CeRhIn$_{5}$ (P4/mmm) was studied in HSEsol, where its unit cell volume equals 160.1 Å³ and its number of formula units Z equals 1. Within rev-vdW-DF2, As$_{2}$Se$_{3}$ (C2) is found to have a unit cell volume of 516.4 Å³ and a number of atoms in the cell of 20. Within SCAN+rVV10, Zr$_{2}$Si$_{2}$SeS (P4mm) is found to have a cell volume of 107.1 Å³ and a number of atoms in the cell of 6. BiSbSeTe$_{2}$ (P2/m) was studied in optB88-vdW, where its unit cell volume equals 333.9 Å³, its number of atoms in the cell equals 10 and its volume per atom equals 33.39 Å³. HfTiO$_{4}$ (P2$_{1}$2$_{1}$2) was studied in PET-OMat-S (machine-learned potential), where its unit cell volume (12 atoms) equals 137.4 Å³ and its volume per atom equals 11.45 Å³. MgCN$_{2}$ (R-3m) was studied in DFT-PBEsol (remark: doubtful: it relaxed to a cell whose proportions differ from the given one's by over 8%), where its cell volume V (hexagonal axes) equals 129.9 Å³ and its number of formula units Z equals 3. Mo$_{3}$Ge$_{2}$Si$_{4}$ (I4/mmm) was studied in DFT (r2SCAN), where its cell volume equals 250.6 Å³ and its number of atoms in the cell equals 18. Within hybrid DFT (HSE06), Cu$_{2}$BeS$_{2}$ (I-42d) is found to have a volume of the unit cell (20 atoms) of 289.4 Å³ and a volume per atom of 14.47 Å³.